When Pt2FeHf [P4/mmm, #123] is calculated with HISS (remark: doubtful), the conventional cell volume is 63.06 Å³ and the number of formula units Z is 1.